Within r2SCAN, harmonic, trigonal intermetallic ScPt₂In₂ [P3̄m1, No. 164] is found to have a ratio of the lowest phonon gap's upper edge to its lower (1 if there is no gap) by r2SCAN of 1.11, a zero-point energy by r2SCAN of 23.8 meV per atom and a vibrational entropy at 298 K by r2SCAN of 200.0 J/(mol K).

hexagonal Ni₂SbTe [P6̄m2, No. 187] was studied in r2SCAN, harmonic, where its ratio of the lowest phonon gap's upper edge to its lower (1 if there is no gap) by r2SCAN equals 1, its zero-point energy by r2SCAN equals 25.4 meV per atom and its vibrational entropy at 298 K by r2SCAN equals 149.2 J/(mol K).

triclinic Mg₃Mn₅O₄(BO₃)₄ [P1, No. 1] (element: O) was studied in harmonic phonons (r2SCAN, with PBEsol+U's Born charges), where its ratio of the lowest phonon gap's upper edge to its lower (1 if there is no gap) by r2SCAN equals 1.09, its zero-point energy by r2SCAN equals 90.6 meV per atom, its vibrational entropy at 298 K by r2SCAN equals 412 J/(mol K), its harmonic heat capacity at 298 K by r2SCAN equals 465 J/(mol K), its mean frequency of O's vibrations by r2SCAN equals 489 cm⁻¹ and its mean force constant of O by r2SCAN equals 299 N/m.

Within r2SCAN, harmonic, monoclinic calcium tellurite (CaTeO3) [P2₁, No. 4] is found to have a ratio of the lowest phonon gap's upper edge to its lower (1 if there is no gap) by r2SCAN of 1.5, a zero-point energy by r2SCAN of 59.5 meV per atom and a vibrational entropy at 298 K by r2SCAN of 122.5 J/(mol K).

triclinic lead scandium hafnium oxide Pb₂Sc₄HfO₁₂ [P1, No. 1] was studied in r2SCAN, harmonic, where its ratio of the lowest phonon gap's upper edge to its lower (1 if there is no gap) by r2SCAN equals 1, its zero-point energy by r2SCAN equals 63.8 meV per atom and its vibrational entropy at 298 K by r2SCAN equals 374 J/(mol K).

orthorhombic lanthanum gallium telluride LaGaTe₂ [Cmcm, No. 63] was studied in r2SCAN, harmonic, where its ratio of the lowest phonon gap's upper edge to its lower (1 if there is no gap) by r2SCAN equals 1, its zero-point energy by r2SCAN equals 20.1 meV per atom and its vibrational entropy at 298 K by r2SCAN equals 177.2 J/(mol K).

Hf6C [P-31m] was studied in r2SCAN, harmonic, where its ratio of the lowest phonon gap's upper edge to its lower (1 if there is no gap) by r2SCAN equals 2.97, its zero-point energy by r2SCAN equals 32.7 meV per atom and its vibrational entropy at 298 K by r2SCAN equals 254.1 J/(mol K).

KMn3 [P63/mmc] was studied in r2SCAN, harmonic, where its ratio of the lowest phonon gap's upper edge to its lower (1 if there is no gap) by r2SCAN equals 1, its zero-point energy by r2SCAN equals 21.9 meV per atom and its vibrational entropy at 298 K by r2SCAN equals 172.4 J/(mol K).

Within r2SCAN, harmonic, cubic iron cobalt germanide Fe₅CoGe₂ [Pn3̄m, No. 224] is found to have a ratio of the lowest phonon gap's upper edge to its lower (1 if there is no gap) by r2SCAN of 1, a zero-point energy by r2SCAN of 37.1 meV per atom and a vibrational entropy at 298 K by r2SCAN of 230.4 J/(mol K).

Within r2SCAN, harmonic, cubic In₄C₄PH₁₂ClF₁₂ [F4̄3m, No. 216] is found to have a ratio of the lowest phonon gap's upper edge to its lower (1 if there is no gap) by r2SCAN of 1.04, a zero-point energy by r2SCAN of 147.4 meV per atom and a vibrational entropy at 298 K by r2SCAN of 605 J/(mol K).

PbGa4O7 [C2/c] was studied in r2SCAN, harmonic, where its ratio of the lowest phonon gap's upper edge to its lower (1 if there is no gap) by r2SCAN equals 1.1, its zero-point energy by r2SCAN equals 65.4 meV per atom and its vibrational entropy at 298 K by r2SCAN equals 270 J/(mol K).

Within r2SCAN, harmonic, tetragonal Hf₂₆Nb₂Mo₄C₁₉N₁₃ [P4/mmm, No. 123] is found to have a ratio of the lowest phonon gap's upper edge to its lower (1 if there is no gap) by r2SCAN of 1.18, a zero-point energy by r2SCAN of 66.8 meV per atom and a vibrational entropy at 298 K by r2SCAN of 1286 J/(mol K).

orthorhombic zirconium tantalum phosphide ZrTaP [Pnma, No. 62] was studied in r2SCAN, harmonic, where its ratio of the lowest phonon gap's upper edge to its lower (1 if there is no gap) by r2SCAN equals 1.36, its zero-point energy by r2SCAN equals 40.6 meV per atom and its vibrational entropy at 298 K by r2SCAN equals 81.6 J/(mol K).

Within r2SCAN+rVV10, harmonic, monoclinic B₃₇N₃₅ [Pm, No. 6] is found to have a ratio of the lowest phonon gap's upper edge to its lower (1 if there is no gap) by r2SCAN of 1, a zero-point energy by r2SCAN of 154.5 meV per atom and a vibrational entropy at 298 K by r2SCAN of 533 J/(mol K).

tetragonal yttrium aluminum oxide Y₄Al₂O [I4/mmm, No. 139] (element: O) was studied in r2SCAN, harmonic, where its ratio of the lowest phonon gap's upper edge to its lower (1 if there is no gap) by r2SCAN equals 1.54, its zero-point energy by r2SCAN equals 34.0 meV per atom, its vibrational entropy at 298 K by r2SCAN equals 231.0 J/(mol K), its mean frequency of O's vibrations by r2SCAN equals 342 cm⁻¹, its mean force constant of O by r2SCAN equals 132 N/m and its root-mean-square displacement of O along one axis at 0 K by r2SCAN equals 0.0684 Å.

Within r2SCAN, harmonic, CuZn7 [Fm-3m] is found to have a ratio of the lowest phonon gap's upper edge to its lower (1 if there is no gap) by r2SCAN of 1, a zero-point energy by r2SCAN of 24.1 meV per atom and a vibrational entropy at 298 K by r2SCAN of 308.8 J/(mol K).

triclinic Cs₂Al₂OSe₃ [P1̄, No. 2] was studied in r2SCAN, harmonic, where its ratio of the lowest phonon gap's upper edge to its lower (1 if there is no gap) by r2SCAN equals 1.18, its zero-point energy by r2SCAN equals 37.8 meV per atom and its vibrational entropy at 298 K by r2SCAN equals 312.8 J/(mol K).

Within r2SCAN, harmonic, tetragonal intermetallic ZrPd₂ [I4/mmm, No. 139] is found to have a ratio of the lowest phonon gap's upper edge to its lower (1 if there is no gap) by r2SCAN of 1, a zero-point energy by r2SCAN of 23.9 meV per atom and a vibrational entropy at 298 K by r2SCAN of 117.6 J/(mol K).

tetragonal sodium tantalum nitride NaTaN₂ [I4̄2d, No. 122] was studied in r2SCAN, harmonic, where its ratio of the lowest phonon gap's upper edge to its lower (1 if there is no gap) by r2SCAN equals 1.12, its zero-point energy by r2SCAN equals 65.7 meV per atom and its vibrational entropy at 298 K by r2SCAN equals 90.4 J/(mol K).

Within r2SCAN, harmonic, tetragonal yttrium tetraboride (YB4) [P4/mbm, No. 127] (element: Y) is found to have a ratio of the lowest phonon gap's upper edge to its lower (1 if there is no gap) by r2SCAN of 1.31, a zero-point energy by r2SCAN of 105.4 meV per atom, a vibrational entropy at 298 K by r2SCAN of 58.5 J/(mol K), a mean frequency of Y's vibrations by r2SCAN of 160 cm⁻¹, a mean force constant of Y by r2SCAN of 145 N/m and a root-mean-square displacement of Y along one axis at 0 K by r2SCAN of 0.0355 Å.

tetragonal lutetium uranium oxide Lu₂UO₆ [P4₂/mnm, No. 136] was studied in r2SCAN, harmonic, where its ratio of the lowest phonon gap's upper edge to its lower (1 if there is no gap) by r2SCAN equals 1.06, its zero-point energy by r2SCAN equals 57.8 meV per atom and its vibrational entropy at 298 K by r2SCAN equals 207.0 J/(mol K).

tetragonal intermetallic Mn₃Pd₉Ga₃Al [P4/mmm, No. 123] was studied in r2SCAN, harmonic, where its ratio of the lowest phonon gap's upper edge to its lower (1 if there is no gap) by r2SCAN equals 1.09, its zero-point energy by r2SCAN equals 28.1 meV per atom and its vibrational entropy at 298 K by r2SCAN equals 571 J/(mol K).

Within r2SCAN, harmonic, orthorhombic intermetallic Cr₂CoGa [Immm, No. 71] is found to have a ratio of the lowest phonon gap's upper edge to its lower (1 if there is no gap) by r2SCAN of 1, a zero-point energy by r2SCAN of 38.8 meV per atom and a vibrational entropy at 298 K by r2SCAN of 107.6 J/(mol K).

Within r2SCAN, harmonic, rhombohedral LaHf₂NbC₂N₂ [R3̄m, No. 166] is found to have a ratio of the lowest phonon gap's upper edge to its lower (1 if there is no gap) by r2SCAN of 1.58, a zero-point energy by r2SCAN of 61.9 meV per atom and a vibrational entropy at 298 K by r2SCAN of 168.8 J/(mol K).

Within r2SCAN, harmonic, monoclinic thorium titanate (ThTi2O6) [C2/m, No. 12] (element: Th) is found to have a ratio of the lowest phonon gap's upper edge to its lower (1 if there is no gap) by r2SCAN of 1, a zero-point energy by r2SCAN of 67.0 meV per atom, a vibrational entropy at 298 K by r2SCAN of 177.3 J/(mol K), a mean frequency of Th's vibrations by r2SCAN of 111 cm⁻¹, a mean force constant of Th by r2SCAN of 277 N/m and a root-mean-square displacement of Th along one axis at 0 K by r2SCAN of 0.0324 Å.

pyrochlore yttrium pyrogermanate (Y2Ge2O7) [Fd3̄m, No. 227] was studied in r2SCAN, harmonic, where its ratio of the lowest phonon gap's upper edge to its lower (1 if there is no gap) by r2SCAN equals 1, its zero-point energy by r2SCAN equals 72.1 meV per atom and its vibrational entropy at 298 K by r2SCAN equals 184 J/(mol K).

SrO2 [P1] was studied in r2SCAN, harmonic, where its ratio of the lowest phonon gap's upper edge to its lower (1 if there is no gap) by r2SCAN equals 1.28, its zero-point energy by r2SCAN equals 54.1 meV per atom and its vibrational entropy at 298 K by r2SCAN equals 77.4 J/(mol K). Experimentally, SrO2 (I4/mmm) has a standard entropy of 59 J/(mol K) (298 K).

monoclinic hafnium niobium carbide Hf₂NbC₂ [C2/c, No. 15] was studied in r2SCAN, harmonic, where its ratio of the lowest phonon gap's upper edge to its lower (1 if there is no gap) by r2SCAN equals 1.97, its zero-point energy by r2SCAN equals 60.9 meV per atom and its vibrational entropy at 298 K by r2SCAN equals 113.0 J/(mol K).

Within r2SCAN, harmonic, orthorhombic Y₄O₄S₃ [Amm2, No. 38] is found to have a ratio of the lowest phonon gap's upper edge to its lower (1 if there is no gap) by r2SCAN of 1.06, a zero-point energy by r2SCAN of 52.8 meV per atom and a vibrational entropy at 298 K by r2SCAN of 254 J/(mol K).

Within r2SCAN, harmonic, AgHgVO4 [C2/c] is found to have a ratio of the lowest phonon gap's upper edge to its lower (1 if there is no gap) by r2SCAN of 1.09, a zero-point energy by r2SCAN of 57.6 meV per atom and a vibrational entropy at 298 K by r2SCAN of 205.8 J/(mol K).

Within r2SCAN+rVV10, harmonic, cubic strontium tungsten oxide SrW₄O₁₂ [Im3̄m, No. 229] is found to have a ratio of the lowest phonon gap's upper edge to its lower (1 if there is no gap) by r2SCAN of 1.1, a zero-point energy by r2SCAN of 70.2 meV per atom and a vibrational entropy at 298 K by r2SCAN of 314 J/(mol K).

monoclinic lithium peroxide [C2/m, No. 12] (element: O) was studied in r2SCAN, harmonic, where its ratio of the lowest phonon gap's upper edge to its lower (1 if there is no gap) by r2SCAN equals 1, its zero-point energy by r2SCAN equals 66.4 meV per atom, its vibrational entropy at 298 K by r2SCAN equals 2.00 k_B per atom, its mean frequency of O's vibrations by r2SCAN equals 302 cm⁻¹ and its mean force constant of O by r2SCAN equals 98 N/m. In experiments on Li2O2 (hexagonal, P63/mmc), the standard entropy is 13.5 cal/(mol K).